Al₄CdP₄Se in R3m, No. 160, absolute temperature 600 K; r2SCAN; ω at 50% κph accumulation (100 nm grains) 130 1/cm; ω at 90% κph accumulation (100 nm grains) 277 1/cm
Th₂PON in P3m1, No. 156, absolute temperature 600 K; r2SCAN; ω at 50% κph accumulation (100 nm grains) 76 1/cm; ω at 90% κph accumulation (100 nm grains) 154 1/cm